First-principles data

monoclinic Li6TaNbO8 (space group P2) by r²SCAN => unit cell volume (16 atoms) 148.8 Å³
monoclinic Au2Al2Se3Te (space group C2) by LDA => unit cell volume 387.3 Å³, number of formula units Z 2, volume per atom 24.20 Å³
monoclinic Ag2ZnSiS4 (space group Pc) by r²SCAN => unit cell volume 332.7 Å³, number of formula units Z 2, volume per atom 20.80 Å³
ZnCd3Se2Te2 (space group Cmm2) by r²SCAN => unit cell volume 483.9 Å³, number of atoms in the cell 16, volume per atom 30.24 Å³
tetragonal Sr5InSi2 (space group I4/mcm) by r²SCAN => unit cell volume 1116 Å³, number of formula units Z 4, volume per atom 34.88 Å³
tetragonal SrCu2O2 (space group I41/amd) by SCAN => cell volume V (Z = 4) 289.0 Å³
zinc-blende aluminium phosphide by GGA-PBEsol => cell volume V (Z = 4) 164.3 Å³, volume per atom 20.53 Å³
wurtzite cadmium(II) sulfide by HSE06+D3 => unit cell volume (Z = 2) 98.04 Å³
triclinic RbIn2NbSe6 (space group P1) by r2SCAN+rVV10 => unit cell volume 308.1 Å³, number of formula units Z 1
hexagonal ZrTi2 (space group P6/mmm) by r²SCAN => cell volume V (3 atoms) 58.95 Å³
CaAgSn (space group Pnma) by r²SCAN => cell volume V 295.3 Å³, number of atoms in the cell 12
anatase-type ZrO2 (space group I41/amd) by LDA => volume of the conventional unit cell (Z = 4) 166.8 Å³
GeSiO4 (space group Cmmm) by SevenNet-l3i5+D3(BJ) (machine-learned potential) => unit cell volume (12 atoms) 103.6 Å³, volume per atom 8.636 Å³
zinc-blende SiGe by r²SCAN => cell volume (8 atoms) 170.3 Å³
orthorhombic BaPd2In (space group Pmmn) by r²SCAN => volume of the unit cell 207.3 Å³, number of formula units Z 2
Al4PAs3 (space group Pmm2) by HSE => volume of the unit cell (8 atoms) 177.8 Å³
orthorhombic HoCr2SiC (space group Cmcm) by GGA-PBE => unit cell volume 278.2 Å³, number of formula units Z 4, volume per atom 13.91 Å³
CuHgZnGaTe4 (space group I-4) by r²SCAN => volume of the unit cell (Z = 2) 472.0 Å³
CoFeO3 (space group Pna21) by r²SCAN => cell volume (40 atoms) 398.8 Å³
orthorhombic Cs4NbAlAs4 (space group I222) by r2SCAN+rVV10 => volume of the unit cell 724.6 Å³, number of atoms in the cell 20, volume per atom 36.23 Å³
B2 CoFe by GGA-PBE => unit cell volume 23.04 Å³, number of atoms in the cell 2, volume per atom 11.52 Å³
orthorhombic calcium metagermanate perovskite by RPBE => cell volume V 222.2 Å³, number of formula units Z 4
tetragonal LaCo2Ge2 (space group I4/mmm) by r²SCAN => cell volume 170.0 Å³, number of formula units Z 2
cubic ZrSiO4 (zirconium orthosilicate) (space group F-43m) by PET-MAD-S 1.6 (machine-learned potential) => volume of the conventional unit cell 556.3 Å³, number of atoms in the cell 24